Simulation summary

When ordered CdS$_{0.75}$Te$_{0.25}$ [Cmmm, No. 65] is calculated with r2SCAN meta-GGA, the conventional cell volume is 355.7 Å³, the number of atoms in the cell is 16 and the volume per atom is 22.23 Å³. When NaIrS$_{2}$ [R$\bar{3}$m, No. 166] is calculated with r2SCANh, the unit cell volume (hexagonal axes) is 211.9 Å³, the number of atoms in the cell is 12 and the volume per atom is 17.66 Å³.